First-principles data

| crystal | symmetry | case | functional | remark | HSE06 limiting barrier height for carriers from CdTe [eV] |
|---|---|---|---|---|---|
| ilmenite CdTiO3 | R-3, rhombohedral | (0001) face | band alignment (HSE06, as a correction to r2SCAN+rVV10) | about 0.3 eV more on a face of like energy | 0.88 |